First-principles data

Q: What does r²SCAN+rVV10 give for tetragonal SrSnF₄ (P4/nmm, tetragonal)?
A: The bulk modulus is 37 GPa.

Task: estimate the PET-OMAD-S (machine-learned potential) result for Cu2HgGeSe3Te (Cm).
Answer: bulk modulus 59 GPa

Task: estimate the r2SCAN result for Li2ZnGeO4 (Pmn21).
Answer: bulk modulus 96 GPa

Q: What does r2SCAN give for hexagonal LaNi₄Au (P-6m2, hexagonal)?
A: The bulk modulus is 140 GPa.